DFT results

* PuAuFrSe₃ (space group No. 63): r2SCAN+rVV10 occupied Se 4p band centre relative to the VBM -2.45 eV
* Sn₃Te₂S (space group No. 71): r2SCAN+rVV10 (remark: has imaginary modes) phonon ω_min (imaginary modes negative) -117 1/cm
* yttrium nickel borocarbide (space group No. 139), (001)-oriented surface, outermost layer YC, subsurface B and, on the other side, outermost layer B, subsurface 2 Ni: r²SCAN mean surface excess energy per unit area 2.03 J/m^2, mean surface stress (fxx + fyy)/2 (tension positive) 0.9 N/m
* RuIrB2 (space group P-6m2): r²SCAN imaginary part of the dielectric constant due to interband transitions at 3 eV 9.8, imaginary part of the dielectric constant due to interband transitions at 5 eV 14
* chalcopyrite GaInP₂ (space group No. 122): r²SCAN temperature derivative of the conduction band minimum energy at 300 K without thermal expansion -0.17 meV/K, zero-point renormalization of the conduction band minimum at fixed lattice parameters -26 meV, phonon-induced CBM shift at T = 300 K in a fixed cell -64 meV
* SrErNpO6 (space group P-31c): r²SCAN energy separation ΔE to the next valence band 0.01 eV
* C23H22BrN3O3 (space group P1): r2SCAN+rVV10 hull distance 233 meV per atom, atomisation energy per atom 4.98 eV per atom, theoretical density 1.58 g/cm^3
* NpLa₃Tl₃S₈ (space group No. 166): HSE06 calculated minimum direct energy gap 2.17 eV
* GaCo₂Sr₂C (space group No. 71): r²SCAN (remark: The state that began with all its spins parallel has lost its moments, and lies 78 meV per spin above this order in r2SCAN, which is far less than parallel spins do in the model. So its spins don't follow the model, and none of these values can be relied on) molecular-field ordering temperature 768 K, paramagnetic Curie–Weiss temperature -742 K, magnon bandwidth W 416 meV
* scheelite-type BaMoO4 (space group I41/a): the study of doping limits (r2SCAN, against HSE06's band edges) lowest Fermi level attainable by p-type doping, referenced to the VBM 1.46 eV
* Ru₄Si₃ (space group No. 62), (100)-oriented surface, outermost layer Ru (out of Ru₃Si), subsurface Ru (out of Ru₃Si), Si, half a layer of Ru₂Si₂, Ru₂Si (out of Ru₃Si), Ru₂Si (out of Ru₃Si) and Si: r²SCAN workfunction 4.5 eV
* CdMgS₂ (space group No. 156): r²SCAN Cd 4d electron count per atom (filled states) 10, occupied Cd 4d band centre relative to the VBM -7.62 eV, S 3p electron count per atom (filled states) 5.3, occupied S 3p band centre relative to the VBM -1.82 eV